Computed values

* triclinic C<sub>12</sub>H<sub>19</sub>NOZn (space group P-1): r2SCAN+rVV10 C<sub>45</sub> 2.7 GPa, C<sub>46</sub> -0.4 GPa, C<sub>56</sub> 0.6 GPa
* monoclinic BiMg<sub>3</sub>Sb (space group P2<sub>1</sub>/m): r2SCAN+rVV10 C<sub>11</sub> 52.5 GPa, C<sub>12</sub> 21.5 GPa, C<sub>13</sub> 13.5 GPa, C<sub>22</sub> 71.5 GPa, C<sub>23</sub> 15.0 GPa, C<sub>33</sub> 48.1 GPa
* Pd2Te3 (space group R-3m): r2SCAN+rVV10 C<sub>11</sub> 128 GPa, C<sub>12</sub> 58.5 GPa, C<sub>13</sub> 43.8 GPa, C<sub>33</sub> 74.4 GPa, C<sub>44</sub> 30.2 GPa, C<sub>14</sub> 15.3 GPa
* trigonal FeMnV (space group P3m1): r²SCAN C<sub>11</sub> 222 GPa, C<sub>12</sub> 70.8 GPa, C<sub>13</sub> 58.2 GPa, C<sub>33</sub> 232 GPa, C<sub>44</sub> 69.9 GPa, C<sub>14</sub> 8.3 GPa
* tetragonal Rh<sub>6</sub>RuTi (space group P4/mmm): r²SCAN C<sub>11</sub> 496 GPa, C<sub>12</sub> 114 GPa, C<sub>13</sub> 193 GPa, C<sub>33</sub> 420 GPa, C<sub>44</sub> 188 GPa, C<sub>66</sub> 109 GPa
* orthorhombic ZrAcAsO<sub>2</sub> (space group Cmcm): r²SCAN C<sub>11</sub> 196 GPa, C<sub>12</sub> 67.0 GPa, C<sub>13</sub> 93.4 GPa, C<sub>22</sub> 238 GPa, C<sub>23</sub> 67.2 GPa, C<sub>33</sub> 196 GPa
* triclinic Cu<sub>5</sub>Pt<sub>2</sub>Pd<sub>2</sub> (space group P-1): r²SCAN C<sub>44</sub> 52.2 GPa, C<sub>55</sub> 46.3 GPa, C<sub>66</sub> 61.0 GPa, C<sub>14</sub> 2.0 GPa, C<sub>15</sub> 26.1 GPa, C<sub>16</sub> -0.5 GPa
* monoclinic Ca<sub>5</sub>Sr<sub>5</sub>Ba<sub>2</sub> (space group C2/m): r²SCAN C<sub>11</sub> 15.6 GPa, C<sub>12</sub> 11.7 GPa, C<sub>13</sub> 10.3 GPa, C<sub>22</sub> 15.1 GPa, C<sub>23</sub> 11.6 GPa, C<sub>33</sub> 16.5 GPa
* monoclinic HgPbSrO<sub>2</sub>Cl<sub>2</sub> (space group Cm): r²SCAN C<sub>46</sub> -2.1 GPa
* orthorhombic Ga<sub>4</sub>IrNiSr<sub>2</sub> (space group Amm2): r²SCAN C<sub>44</sub> 20.9 GPa, C<sub>55</sub> 29.8 GPa, C<sub>66</sub> 59.6 GPa
* hexagonal Ni<sub>3</sub>MgSi<sub>2</sub> (space group P6<sub>3</sub>/mmc): r²SCAN C<sub>11</sub> 310 GPa, C<sub>12</sub> 128 GPa, C<sub>13</sub> 74.0 GPa, C<sub>33</sub> 154 GPa, C<sub>44</sub> 60.9 GPa
* orthorhombic rubidium metatitanate (space group Cmce): r²SCAN C<sub>11</sub> 85.9 GPa, C<sub>12</sub> 16.9 GPa, C<sub>13</sub> 16.6 GPa, C<sub>22</sub> 58.4 GPa, C<sub>23</sub> 20.5 GPa, C<sub>33</sub> 62.9 GPa